Computed values

Task: estimate the DFT-r2SCAN result for Zr2Co2In in P4/mbm.
Answer: volumetric expansion from zero-point vibrations relative to the static lattice 0.33 % of volume, equilibrium volume at 300 K 17.60 Å³/atom, density ρ at T = 300 K 7.83 g/cm3, static-lattice bulk modulus 123 GPa, bulk modulus of elasticity at 0 K 121 GPa and bulk modulus of elasticity at 300 K 119 GPa

Task: estimate the DFT-r2SCAN result for MnNiSi in Pnma.
Answer: volumetric expansion from zero-point vibrations relative to the static lattice 0.70 % of volume, equilibrium volume at 300 K 12.13 Å³/atom, density ρ at T = 300 K 6.47 g/cm3, static-lattice bulk modulus 152 GPa, bulk modulus of elasticity at 0 K 147 GPa and bulk modulus of elasticity at 300 K 142 GPa